compound	space group	system	functional	remark	result
trigonal Hf₃Pd₄In₂	#164	-	r²SCAN	-	interband ε2 (3 eV) 12; interband ε2 (5 eV) 9.8
orthorhombic CaNb₃O₆	#71	-	r²SCAN	-	largest spin moment within a sphere 0.18 μB
tetragonal InAlSb₂	#115	-	HISS+SOC	-	computed smallest direct gap 1.349 eV
tetragonal LaCoSi₃	#107	-	r²SCAN	-	resistivity rise at 300 K 0.40 % per K; resistivity at 77 K 2.8 μΩ cm; resistivity of 8nm wire along best of three axes at 300 K 44 μΩ cm; current weighted mean free path at 300 K 7.0 nm; Drude lifetime at 300 K 12 fs; electronic thermal conductivity by Wiedemann Franz at 300 K 26 W/(m K)
BaAg2HfSe4	I222	-	r2SCAN and r2SCAN+rVV10	-	refractive indices for light polarised (along a) 2.663; refractive indices for light polarised (along b) 2.625; refractive indices for light polarised (along c) 2.551
SnTa2MoSe3S3	P63	-	r²SCAN	without LO-TO splitting	highest zone-center phonon 380 cm⁻¹
trigonal MgSbAsO₆	#163	-	r²SCAN	-	bulk modulus 139 GPa
C2H6Cl5SeTa	Cmc21	at 1 GPa	revM11	-	computed band gap 8.5 eV
triclinic Sr₃Fe₃N₅	#2	-	r²SCAN	-	bulk modulus 101 GPa
rhombohedral GaSiTe	#166	-	r2SCAN+rVV10	-	density 4.69 g/cm³; energy above competing phases 25 meV/atom; cohesive energy 3.70 eV/atom
triclinic C₁₄H₂₂Cl₄N₄	#2	-	r2SCAN+rVV10 shifted to the HSE06 gap	-	onset of direct absorption at 1 per μm 4.15 eV; computed onset above band gap 0.13 eV; onset of direct absorption at 10 per μm 4.46 eV; direct absorption at 589 nm 0.00 per μm; efficiency of an ideal solar cell 0.5 μm thick by direct absorption 0.0 %
tetragonal SrSc₂Pt₃	#123	-	r²SCAN	-	nearest neighbours (Sc–Pt) 2.75 Å; nearest neighbours (Sr–Pt) 3.27 Å
monoclinic MgRhF₅	#15	-	r²SCAN	-	energy above hull 117 meV/atom; cohesive energy 4.21 eV/atom; density 4.11 g/cm³
tetragonal TbTiSi	#129	-	r²SCAN	-	permittivity at 633 nm (ε1) 9.3; permittivity at 633 nm (ε2) 18
trigonal AlCrAsO₆	#163	-	r2SCAN+U	-	nearest neighbours (As–O) 1.83 Å; nearest neighbours (Al–O) 1.88 Å; nearest neighbours (Cr–O) 1.97 Å
ScPtSb(110) [F4̄3m]/CaF₂(110) [Fm3̄m] heterostructure	-	-	r2SCAN+rVV10 with HSE06 band edges	-	valence offset (film less substrate) 7.04 eV; conduction offset (film less substrate) -1.68 eV